Simulation summary

CGeZr2 (space group R3m) by r²SCAN+SOC => unit cell volume (hexagonal axes, 12 atoms) 199.1 Å³, volume per atom 16.59 Å³
Au2Ba4CNRh2 (space group I4/mmm) by MACE-MPA-0 (machine-learned potential) => unit cell volume 532.3 Å³, number of formula units Z 2
In3Sc4Te4Y (space group I4mm) by TM => unit cell volume (Z = 2) 641.0 Å³
Cr2V (space group Fd-3m) by HISS => unit cell volume (24 atoms) 284.8 Å³
Cr4TaTi (space group F-43m) by MACE-MPA-0 (machine-learned potential) => unit cell volume 330.0 Å³, number of formula units Z 4
AlZn (space group P-6m2) by PET-MAD-S 1.6 (machine-learned potential) => unit cell volume 31.00 Å³, number of atoms in the cell 2, volume per atom 15.50 Å³
perovskite CaH3Rb by PBE => unit cell volume (Z = 1) 93.60 Å³
Au4La3Pt2 (space group C2/m) by r2SCAN => unit cell volume (Z = 2) 427.3 Å³
C6Ti3V2Zr (space group C2/m) by r2SCAN => unit cell volume 245.0 Å³, number of atoms in the cell 24
Cu3Er2S5Tl (space group Cmcm) by r2SCAN => unit cell volume 872.5 Å³, number of formula units Z 4
BiLi2SbTe4 (space group P2/m) by r²SCAN+D3(BJ) => unit cell volume (8 atoms) 227.5 Å³, volume per atom 28.44 Å³
Cs3LiMo6Se8 (space group P-1) by r2SCAN => unit cell volume (18 atoms) 470.2 Å³